Simulation summary

Crystal & Space group & Method & Result \\
\hline
monoclinic Co(BF$_{4}$)$_{2}$ & C2/c & r2SCAN+U+rVV10 and HSE06 & ω$_{LO}$,max 1337 cm⁻¹ \\
Sr2CuFeO3S & P4/nmm & r²SCAN & density ρ 5.26 g/cm3; energy above the convex hull of competing phases -5 meV atom⁻¹; cohesive energy per atom 5.07 eV atom⁻¹ \\